DFT results

| Compound | Method | Remark | Refractive index at 1550 nm |
|---|---|---|---|
| amorphous As10Se80Te10 | r2SCAN with HSE06's shift | a learned potential made the glass | 2.971 |